First-principles data

| Crystal | Symmetry | Functional | Result |
|---|---|---|---|
| BaGeS3 | P2_1/c, monoclinic | r²SCAN+rVV10 | total spin moment 0.00 μB per formula unit |
| Na2Pt6Tl5 | P6/mmm, hexagonal | DFT (r2SCAN) | net moment per formula unit 0.00 μB |
| one-dimensional long-period superstructure PdCu3 | P4/mmm, tetragonal | r²SCAN-L | total magnetic moment per formula unit 0.00 μB |
| K2Pd3Ga | P6_3/mmc, hexagonal | DFT (r2SCAN) | total spin moment per formula unit 0.00 μB |
| AgAu2TaTe4 | P-42m, tetragonal | r²SCAN+rVV10 | total magnetic moment 0.00 μB/formula unit |
| SrCu9Zn2 | I4_1/amd, tetragonal | DFT (PBEsol) | magnetic moment 0.00 μB per formula unit |
| VNBr2 | Pmmn, orthorhombic | r²SCAN+rVV10 | net magnetic moment 0.00 μB per formula unit |
| AlTa3O3N4 | Amm2, orthorhombic | DFT (r2SCAN) | magnetic moment 0.00 μB per formula unit |
| YBO3 | R-3c | hybrid DFT (HSE06) | total magnetic moment per formula unit 0.00 μB |
| LiSc4Fe3Ir8 | Pm-3m, cubic | DFT (r2SCAN) | total spin moment 13.58 μB per formula unit |
| Y2Ni5Pt5 | Pmmm, orthorhombic | DFT (r2SCAN) | total magnetic moment per formula unit 3.47 μB |
| Ba3PuSb2O9 | P-3m1 | DFT (r2SCAN) | net magnetic moment 0.00 μB/formula unit |